Calculated properties

Task: estimate the Boltzmann equation in r²SCAN result for ilmenite-type magnesium metagermanate (temperature: 600).
Answer: r2SCAN direction-averaged lattice thermal conductivity κ_L at 600 K 7.72 W/m-K, r2SCAN BTE phonon thermal conductivity κ_ph in the direction of poorest heat conduction at 600 K 6.63 W/m-K, ratio of largest to smallest principal lattice thermal conductivity at 600 K from the phonon Boltzmann equation at the r²SCAN level 1.25, r2SCAN BTE mode-averaged phonon linewidth normalized by frequency at 600 K 2.69 % and proportion of κ_L due to wave-like phonon tunnelling at 600 K (Boltzmann equation, r2SCAN) 8.60 %